DFT results

Within DFT (r2SCAN), Ti6CSb2 (#139) is found to have a volume of the conventional unit cell of 292.5 Å³ and a number of formula units Z of 2. Within r²SCAN+D4, N2S3Cl2 (#4) is found to have a unit cell volume (Z = 2) of 315.6 Å³ and a volume per atom of 22.54 Å³. the Ni-Cu-Zn compound NiCu2Zn3 (#164) was studied in DFT (r2SCAN), where its conventional cell volume (12 atoms) equals 145.6 Å³. NpAu2Ge2 (neptunium gold germanide) (#139) was studied in SevenNet-l3i5 (machine-learned potential) (remark: not the ground state), where its volume of the conventional unit cell (Z = 2) equals 199.3 Å³.